Ti4C3O (space group Cmmm) was studied in MACE-MPA-0 (machine-learned potential), where its unit cell volume (Z = 2) equals 161.4 Å³. the indium gallium arsenide In3GaAs4 (space group Cm) was studied in MACE-MPA-0 (machine-learned potential), where its cell volume equals 453.1 Å³ and its number of formula units Z equals 2. the tin magnesium oxide SnMgO2 (space group P4mm) was studied in PBE+D3(BJ), where its volume of the unit cell (Z = 1) equals 68.88 Å³ and its volume per atom equals 17.22 Å³. Ta4GeC3 (space group P-43m) was studied in LDA, where its unit-cell volume equals 124.6 Å³ and its number of atoms in the cell equals 8. NaWO3 (space group Pm-3m) was studied in PBEsol, where its cell volume V equals 58.05 Å³ and its number of formula units Z equals 1. Within r²SCAN+rVV10, the copper mercury gallium selenide CuHg2GaSe4 (space group I-42m) is found to have a cell volume of 400.6 Å³ and a number of atoms in the cell of 16. LaCu2BiO2Se2 (space group P4mm) was studied in PBEsol, where its volume of the unit cell (Z = 1) equals 137.2 Å³. Sr2NiO2ClI (space group I4mm) was studied in r2SCAN, where its volume of the conventional unit cell equals 290.4 Å³, its number of atoms in the cell equals 14 and its volume per atom equals 20.74 Å³.